First-principles data

Fe2TiS4 in I-42m; DFT (r2SCAN); conventional cell volume (14 atoms) 323.5 Å³
Ca3W2N6 in I4/mmm; DFT-PBEsol; conventional cell volume (Z = 2) 292.8 Å³; volume per atom 13.31 Å³
cubic HfO2; BLYP; volume of the unit cell (Z = 4) 135.3 Å³
ZnGa2S4 in P-42m; DFT (r2SCAN); conventional cell volume (Z = 1) 144.8 Å³